Computed values

| compound | space group | system | method | remark | result |
|---|---|---|---|---|---|
| F-43m ZnSe(110) on R-3m RbHoO2(10-11) | - | - | r2SCAN+rVV10 with HSE06 band edges | 4f levels left out | valence-band offset (ZnSe minus RbHoO₂) 0.693 eV; conduction-band offset (ZnSe minus RbHoO₂) -2.03 eV |
| Ag₂BeGeSe₄ | I4̄ | - | HSE06+SOC | - | σ/τ (undoped, 900 K) 0.00019 ×10¹⁸ per Ω m s |
| BiGaCl₄ | C2/c | positive charge carriers (holes) | r2SCAN+SOC | - | Seebeck coefficient (1e+18 cm⁻³ doping, 600 K) 747 μV K⁻¹; Seebeck coefficient (1e+19 cm⁻³ doping, 600 K) 549 μV K⁻¹; Seebeck coefficient (1e+20 cm⁻³ doping, 600 K) 351 μV K⁻¹; Seebeck coefficient (1e+21 cm⁻³ doping, 600 K) 158 μV K⁻¹ |
| C₁₆H₂₀NiO₁₀ | P1̄ | - | r2SCAN+rVV10 | - | elastic constant C11 57.9 GPa; elastic constant C12 13.1 GPa; elastic constant C13 42.5 GPa; elastic constant C22 29.4 GPa; elastic constant C23 13.5 GPa; elastic constant C33 59.3 GPa |
| NiSi on ZnTe(110) | - | - | DFT-r2SCAN | - | γ_int 1.42 J m-2 |
| Fe4Pt6CoNi | P4/mmm | 1 + 1 superlattice | DFT-PBEsol | - | average volume per atom 13.2 Å³/atom |
| KNaCeSe3 | P21/m | - | r2SCAN+rVV10 | - | average volume per atom 28.4 Å³/atom |
| PuRh₃ | Pm3̄m | (111) surface plane, film 9.1 angstroms in thickness | DFT-PBEsol | - | E_vac − E_F 4.10 eV |
| orthorhombic tungsten dioxide | Pnma | - | DFT-HSE06 | - | magnetization M 0.00 μB per atom |
| Li₂B₂₄C | P4̄n2 | - | DFT-r2SCAN | - | interband imaginary permittivity ε″ at 0.5 eV 29; interband imaginary permittivity ε″ at 0.75 eV 14; interband imaginary permittivity ε″ at 1 eV 7.9; interband imaginary permittivity ε″ at 1.25 eV 4.8; interband imaginary permittivity ε″ at 1.5 eV 3.5; interband imaginary permittivity ε″ at 2 eV 2.5 |
| C₁₁H₁₅N₃O₃ | P2₁ | - | r2SCAN+rVV10 | - | N 2p electron count per atom (filled states) 2.6; band center ε_2p − E_VBM of occupied N states -5.63 eV |
| TiSi (210)/Ca₄P₂O (001) | - | - | r2SCAN+rVV10 | - | shortest film–substrate distance 2.43 Å; interfacial dipole shift 2.01 eV |
| Zr₈Sn | I4/mmm | - | DFT-r2SCAN | - | optical dielectric constant (real part, 633 nm) -3.7; absorptive part ε_2 of the complex permittivity for 633 nm light 20 |
| Ba₂CuInS₄ | C2 | - | DFT-r2SCAN | - | calculated min. direct gap 1.95 eV |
| BaPt3 | R-3m | - | SOGGA11 | - | average volume per atom 25.2 Å³/atom |
| wurtzite zinc(II) oxide | P6₃mc | Al(Zn)–Sn(Zn) complex | PBE0 | - | charge-state transition level (3+/1+) referenced to the VBM 2.38 eV |
| BaGa4 | I4/mmm | (110) surface | r2SCAN+rVV10 | - | E_vac − E_F 3.44 eV |
| ordered W₀.₇₅Mo₀.₂₅Te₀.₅Se₁.₅ | P6̄m2 | positive charge carriers (holes) | HSE06+SOC | - | Seebeck coefficient (1e+18 cm⁻³ doping, 300 K) 562 μV K⁻¹; Seebeck coefficient (1e+19 cm⁻³ doping, 300 K) 364 μV K⁻¹; Seebeck coefficient (1e+20 cm⁻³ doping, 300 K) 168 μV K⁻¹; Seebeck coefficient (1e+21 cm⁻³ doping, 300 K) 26 μV K⁻¹ |
| La₂Pt₂Si | Immm | - | DFT-r2SCAN | - | Fermi-level DOS projected onto La 5d orbitals (per eV per La atom) 0.72; Fermi-level DOS projected onto La 4f orbitals (per eV per La atom) 0.064; Fermi-level DOS projected onto Pt 5d orbitals (per eV per Pt atom) 0.10; Fermi-level DOS projected onto Si 3p orbitals (per eV per Si atom) 0.21 |
| NbRh/a-HfO₂ | - | - | DFT-r2SCAN | a learned potential made the glass; this method failed a lab check: effective work function on HfO₂ | effective work function 3.903 eV |
| PtAuF6 | P-1 | - | DFT-r2SCAN | - | shear modulus μ 12.0 GPa; Young's modulus of elasticity 32.4 GPa; ν 0.35; mass density 7.52 g/cc; bulk modulus 35.1 GPa; elastic anisotropy (universal index) 3.1 |
| Mg2B24C | P-4n2 | holes | r2SCAN+SOC | - | Seebeck coefficient (1e+18 cm⁻³ doping, 900 K) 745 μV K⁻¹; Seebeck coefficient (1e+19 cm⁻³ doping, 900 K) 547 μV K⁻¹; Seebeck coefficient (1e+20 cm⁻³ doping, 900 K) 349 μV K⁻¹; Seebeck coefficient (1e+21 cm⁻³ doping, 900 K) 158 μV K⁻¹ |
| LiLaPaN₃ | Cmcm | - | DFT-r2SCAN | - | density of states effective mass for electrons 1.3 mₑ; 300 K effective density of conduction-band states N_C 3.8e+19 cm^-3; energy offset of the second conduction band from the first 0.04 eV; effective mass (holes) 1.7 mₑ; density-of-states mass m_d* for holes 3.8 mₑ; effective DOS N_v (T = 300 K) 1.8e+20 cm^-3 |
| CdSnPAs | I2₁2₁2₁ | (100) in-plane biaxial strain of +2% | r2SCAN+D3(BJ)-ATM | - | average volume per atom 27.0 Å³/atom |